{"compound": "Ti5Zn2Ga", "space_group": "I4/mmm", "method": "r2SCAN", "ρλ figure of merit along the worst transport axis [×10⁻¹⁶ Ω m²]": 34.9, "charge-current spin polarization Pj [%]": 1}
{"compound": "YRhBN", "space_group": "P4/nmm", "method": "r2SCAN", "ρλ figure of merit along the worst transport axis [×10⁻¹⁶ Ω m²]": 27.4}
{"compound": "Sc3AlO", "space_group": "Cmmm", "method": "r2SCAN", "ρλ figure of merit along the worst transport axis [×10⁻¹⁶ Ω m²]": 25.8}
{"compound": "HfNb2Ti4", "space_group": "R-3m", "method": "r2SCAN", "ρλ figure of merit along the worst transport axis [×10⁻¹⁶ Ω m²]": 19.3}
{"compound": "Ge3La2", "space_group": "Immm", "method": "r2SCAN", "ρλ figure of merit along the worst transport axis [×10⁻¹⁶ Ω m²]": 48.7}
{"compound": "Co2GaZr6", "space_group": "Immm", "method": "r2SCAN", "ρλ figure of merit along the worst transport axis [×10⁻¹⁶ Ω m²]": 37.7}
{"compound": "Ta4W", "space_group": "I4/m", "method": "r2SCAN", "ρλ figure of merit along the worst transport axis [×10⁻¹⁶ Ω m²]": 7.81}
{"compound": "AgBi2Ca", "space_group": "P4/mmm", "method": "r2SCAN+rVV10", "ρλ figure of merit along the worst transport axis [×10⁻¹⁶ Ω m²]": 17.3}
{"compound": "CrMn5V4", "space_group": "P4/mmm", "method": "r2SCAN", "ρλ figure of merit along the worst transport axis [×10⁻¹⁶ Ω m²]": 14.8, "charge-current spin polarization Pj [%]": 86}
{"compound": "BInPt4", "space_group": "C2/c", "method": "r2SCAN", "ρλ figure of merit along the worst transport axis [×10⁻¹⁶ Ω m²]": 14.2}
{"compound": "AsSiTe2Zr2", "space_group": "P-4m2", "method": "r2SCAN+rVV10", "ρλ figure of merit along the worst transport axis [×10⁻¹⁶ Ω m²]": 234}
{"compound": "YPt2GaSi", "space_group": "P4/nmm", "method": "r2SCAN", "ρλ figure of merit along the worst transport axis [×10⁻¹⁶ Ω m²]": 30.1}
{"compound": "CeAl2AmO6", "space_group": "Imm2", "method": "r2SCAN+U", "ρλ figure of merit along the worst transport axis [×10⁻¹⁶ Ω m²]": 290, "charge-current spin polarization Pj [%]": 100}
{"compound": "B2Hf2Ru5Zn", "space_group": "P4/mbm", "method": "r2SCAN", "ρλ figure of merit along the worst transport axis [×10⁻¹⁶ Ω m²]": 17.5}
{"compound": "La6Au3N2", "space_group": "I4/mmm", "method": "r2SCAN", "ρλ figure of merit along the worst transport axis [×10⁻¹⁶ Ω m²]": 140}
{"compound": "Ca7Mn8O21Sr", "space_group": "P1", "method": "r2SCAN+U", "ρλ figure of merit along the worst transport axis [×10⁻¹⁶ Ω m²]": 155, "charge-current spin polarization Pj [%]": 100}